Computed values

Crystal  Symmetry  System  Theory  Grain-interior phonon thermal conductivity parallel to a at 100 nm grain size [W/(m·K)]  κL along b in a single 100 nm grain [W/(m·K)]  Lattice thermal conductivity κL of an individual 100 nm crystallite along the c axis [W/(m·K)]
YVO3  P63cm  at 600 K  r2SCAN+U  3.8  3.8  4.5
Y2GeTe4  C2/m  temperature: 300 K  r2SCAN+rVV10  0.65  0.84  0.61
ZrPd2O6  P-31m  temperature: 300 K  DFT (r2SCAN)  14  14  10
Sr3Ca3TiS8  R-3m  at 300 K  r2SCAN+rVV10  2.3  2.3  2.6
InCdAgSe3  Cm  temperature: 300 K  r2SCAN+rVV10  0.55  0.92  0.53
Cd2CaRb2O4  C2/m  temperature: 300 K  DFT (r2SCAN)  1.4  2.6  1.6
RhGaCuO4  P4_122  temperature: 300 K  DFT (r2SCAN)  3.1  3.1  2.8
Zn2GeS4  I-42m  at 600 K  DFT (r2SCAN)  2.6  2.6  4.4
Ca5Sb2Te2  Cmce  at 600 K  r2SCAN+rVV10  0.58  0.51  0.58
Bi2CaO4  C2/m  temperature: 300 K  DFT (r2SCAN)  1.6  5.0  2.1
Ti2Fr2O5  C2/m  temperature: 300 K  r2SCAN+U  2.3  3.3  1.0
Hf4Ca4O11  Pm  temperature: 300 K  DFT (r2SCAN)  2.6  2.3  2.6